Simulation summary

With PBE+D3, we obtain for VCo3 (P6_3/mmc) a spin moment of V of 0.00 μB and a spin moment of Co of 0.00 μB. Calculations on LaIrPt (Imma) with r2SCAN yield a states at Fermi level with spin-orbit coupling of 0.58 per eV per atom and a cohesive energy with spin-orbit coupling of 6.08 eV/atom. Calculations on S_P in LaAs2P3 (P2_1/m) (on the 2e position, fractional coordinates 0.28, 0.25, 0.93) with HSE06 yield a transition level above valence band (0/-1) of 0.02 eV and a transition level below conduction band (0/-1) of 0.07 eV. Calculations on the (110) surface of HfAg4Zn5 (P4/mmm) (8.7 Å film) with r2SCAN yield a mean distance to the nearest neighbour of 2.700 Å, a distance between the film's outermost nuclei of 6.703 Å and a shortest distance between two atoms of 2.658 Å. With r2SCAN, we obtain for Sc11Pd4Al9 (Cmmm) a mean Bader basin volume (Sc) of 12.0 Å³, a mean Bader basin volume (Pd) of 25.5 Å³ and a mean Bader basin volume (Al) of 24.4 Å³. Calculations on ScTaS4 (P2/m) with r²SCAN + SOC (remark: The undoped crystal's own electrons and holes change the coefficient by 10 μV/K or more up to 10¹⁸ per cm³ at 300 K, up to 10¹⁹ at 600 K and up to 10²⁰ at 900 K, and the second set's often at heavier doping and lower temperature too. Those values, of which some even have their sign reversed, hang on the gap, and on giving electrons and holes the same relaxation time. r2SCAN usually makes a gap too narrow. HSE06 gives these bands a gap of 0.70 eV) yield a undoped Seebeck coefficient (300 K) of -133 μV/K, a undoped Seebeck coefficient (600 K) of -79 μV/K and a undoped Seebeck coefficient (900 K) of -52 μV/K. With rev-vdW-DF2, we obtain for an ultrathin sheet of α-TiCl3 (1L) a cleavage energy of 0.23 J/m². With r2SCAN, we obtain for Hf2TiNi3PdAs4 (Pm) a states at the Fermi level per eV per atom of its element (Hf 5d) of 0.13, a states at the Fermi level per eV per atom of its element (Ti 3d) of 0.27, a states at the Fermi level per eV per atom of its element (Ni 3d) of 0.13, a states at the Fermi level per eV per atom of its element (Pd 4d) of 0.048, a states at the Fermi level per eV per atom of its element (As 4s) of 0.004 and a states at the Fermi level per eV per atom of its element (As 4p) of 0.054. Calculations on electrons in Cd3O2S (Cc) with HSE06 + SOC yield a Seebeck coefficient at 600 K (doping 1e+18 per cm³) of -346 μV/K, a Seebeck coefficient at 600 K (doping 1e+19 per cm³) of -165 μV/K and a Seebeck coefficient at 600 K (doping 1e+20 per cm³) of -52 μV/K. With r²SCAN+rVV10, we obtain for amorphous Ta80Ge20 oxide (remark: a learned potential made the glass) a harmonic heat capacity (100 K) of 0.137 J/(g K), a harmonic heat capacity (150 K) of 0.200 J/(g K), a harmonic heat capacity (200 K) of 0.248 J/(g K), a harmonic heat capacity (250 K) of 0.285 J/(g K), a harmonic heat capacity (300 K) of 0.313 J/(g K) and a harmonic heat capacity (400 K) of 0.352 J/(g K). With r²SCAN+rVV10, we obtain for TlAg2RhCl8 (P2/m) a mean Bader basin volume (Tl) of 19.3 Å³, a mean Bader basin volume (Ag) of 18.4 Å³, a mean Bader basin volume (Rh) of 13.3 Å³ and a mean Bader basin volume (Cl) of 26.3 Å³. Calculations on UNiSb (P6_3/mmc) with r2SCAN (remark: doubtful: this method may have relaxed the cell to another structure than the given one) yield a density of states within about 0.2 eV of the Fermi level of 1.048 states/eV per atom. With HSE06, we obtain for FeAlGe (P4/nmm) (+2.25% shear strain between [110] and [001]) a calculated band gap of 0.00 eV. With r2SCAN, we obtain for alpha-PbAlO(BO3) a shear modulus of 53.4 GPa, a Young's modulus of 133 GPa, a Poisson ratio of 0.25, a density of 6.32 g/cm³, a hydrostatic bulk modulus of 77.7 GPa and a universal anisotropy index of 3.2. With r²SCAN + SOC, we obtain for electrons in SbO2 (Pna21) a Seebeck coefficient at 600 K (doping 1e+18 per cm³) of -610 μV/K, a Seebeck coefficient at 600 K (doping 1e+19 per cm³) of -412 μV/K, a Seebeck coefficient at 600 K (doping 1e+20 per cm³) of -219 μV/K and a Seebeck coefficient at 600 K (doping 1e+21 per cm³) of -64 μV/K. With Boltzmann equation in r²SCAN+rVV10, we obtain for Re2SeS3 (P-1) a share of the lattice thermal conductivity that is tunnelling between modes at 300 K by the Boltzmann equation in r2SCAN of 0.00 %, a mean width of the phonons, as a share of their frequency, in r2SCAN with dispersion forces at 300 K of 0.3 % and a mean lattice thermal conductivity at 300 K by the Boltzmann equation in r2SCAN of 34.85 W/(m K). Calculations on CaYRhPt (P4mm) with r2SCAN yield a reflectance (450 nm) of 45 %, a reflectance (550 nm) of 62 %, a reflectance (633 nm) of 68 % and a reflectance (650 nm) of 69 %. With r2SCAN, we obtain for PdPt3Si4 (P-1) a lattice constant a of 6.644 Å, a lattice constant b of 6.652 Å, a lattice constant c of 6.965 Å, a density of 11.13 g/cm³, a mean distance to the nearest neighbour of 2.421 Å and a shortest distance from Pt to its first shell of neighbours of 2.406 Å. Calculations on Tl5MnCl8 (Cmmm) with r²SCAN+U+rVV10 yield a mean Bader charge (Tl) of 0.75 e, a mean Bader charge (Mn) of 1.62 e and a mean Bader charge (Cl) of -0.67 e. Calculations on CoNi3Ag2 (P2/m) with EAM (force field) yield a lowest optical phonon at the zone centre (negative if imaginary) of 63.10 cm⁻¹. With r2SCAN, we obtain for BaGa2Si2O8 (P2_1/c) a field gradient Vzz (Ba) of 8.53 ×10²¹ V/m², a field gradient's asymmetry (Ba) of 0.57, a quadrupole coupling size (Ba) of 48.7 MHz and a highest NQR line (Ba) of 25.6 MHz. With r2SCAN, we obtain for the C 1s core level of rock-salt TaC (reference: graphite, in space group 194) a binding energy from the Fermi level of 282.87 eV, a binding energy shift of -1.53 eV, an initial state part of the shift of -0.22 eV and a screening part of the shift of -1.31 eV. With r2SCAN, we obtain for BaPdCu (P-6m2) an electrons per atom (filled shells, Ba 5p) of 6.0, a band centre from the Fermi level (filled shells, Ba 5p) of -13.57 eV, an electrons per atom (filled shells, Pd 4d) of 9.6, a band centre from the Fermi level (filled shells, Pd 4d) of -2.62 eV, an electrons per atom (filled shells, Cu 3d) of 9.8 and a band centre from the Fermi level (filled shells, Cu 3d) of -2.54 eV. Calculations on K3MnO4 (I-42m) with r²SCAN+U yield a volume of 18.3 Å³ per atom.